Computed values

MnS2 [P-3m1], at 600 K | r²SCAN+rVV10 | third-order force as a percentage of the second-order force for classical thermal displacements: 23 | percent of heat-carrying phonon scattering due to four-phonon processes: 18 | coherence contribution to lattice thermal conductivity in percent: 0.00
C1 Cr1 N2 Ta2 [I4/mmm] | DFT (r2SCAN) | N(E) within ~0.2 eV of E_F: 0.336 states/eV per atom | spin polarization ratio near the Fermi energy: 11.57 % | maximum spin magnetic moment on a single atom: 2.684 μ_B
orthorhombic silicon diselenide, In_Si, 1 out of 16 | r²SCAN+D3(BJ) | a-axis lattice constant: 5.820 Å | b: 9.883 Å | cell parameter along the c axis: 5.897 Å | average of the 4 shortest interatomic distances from the doping site: 2.578 Å | relative variation of the volume per atom: 0.790 %
Pr1 S6 Y3 [P21/m] | DFT (r2SCAN) (remark: 4f levels left out) | distance to the convex hull: 0.0 meV per atom | density ρ: 4.16 g/cm³
Li2 Mo1 O6 Sn1 [R3] | r²SCAN+U | density ρ: 5.22 g/cm³ | formation energy ΔE_cp relative to the most competing phases: 102 meV per atom
As1 Cs1 Cu1 Na1 [P21/m] | r²SCAN+rVV10 | distance to the convex hull: 24 meV per atom | cohesive energy (E_coh): 2.70 eV/atom | density ρ: 4.19 g/cm³
Hg1 S1 Te4 Zn4 [I-4] | DFT (PBEsol) | elastic-constant Debye temperature T_D: 215.1 K
Y4PdIn12 [Im-3m] | DFT (r2SCAN) | interband ε_2 at 0.5 eV: 107 | interband ε_2 at 0.75 eV: 71 | interband ε_2 at 1 eV: 59 | interband ε_2 at 1.25 eV: 41 | interband ε_2 at 1.5 eV: 34 | interband ε_2 at 2 eV: 30
Ga1 Ru2 Sc1 [Fm-3m] | DFT (r2SCAN) | bare conduction-electron plasma energy E_p: 5.44 eV | lowest plasmon energy: 1.98 eV | spectral width of the transmission window above the plasmon: 0.00 eV | plasmonic quality factor −ε_1/ε_2 at 633 nm: 0.19 | solar absorptance of an opaque sample: 38 % | visible light transmittance of a 10 nm film: 44 %
Au2 Ca1 O4 [I41/a], at 300 kelvin | DFT (r2SCAN) | ω at 50% κ_ph accumulation: 49 1/cm | ω at 90% κ_ph accumulation: 126 1/cm
Au11 Ba1 Zn1 [C2/m] | DFT (r2SCAN) | ρλ along the worst axis: 20.1 ×10⁻¹⁶ Ω m²
Mn8 N1 [I4/mmm] | DFT (r2SCAN) | ⟨q_Bader⟩(Mn): 0.20 e | ⟨q_Bader⟩(N): -1.63 e
Al4 Cu2 Rh1 [C2/m] | PET-OMat-S (machine-learned potential) | Voigt–Reuss–Hill shear modulus: 40.61 GPa | Hill-averaged Young's modulus: 108.9 GPa | Poisson's ratio (Voigt–Reuss–Hill average): 0.341 | longitudinal acoustic velocity (polycrystalline average): 5.453 km s⁻¹ | polycrystalline shear wave velocity: 2.676 km s⁻¹ | elastic-constant Debye temperature T_D: 370.0 K
Mn1 Rb2 S4 Zr1 [Fddd] | r²SCAN+rVV10 | net spin moment: 0.0 μ_B/atom
Bi2 O1 Se2 [P4/nmm], migration of the bismuth vacancy, ion charge: 3, path: the easiest | r²SCAN+rVV10 on a learned potential's paths | migration energy ΔE_m: 0.71 eV
Na1 Pd4 Sn4 [I4/m] | DFT (r2SCAN) | maximum zone-center phonon frequency without the nonanalytic correction: 208 1/cm | wavenumber of the softest optical phonon: -15 1/cm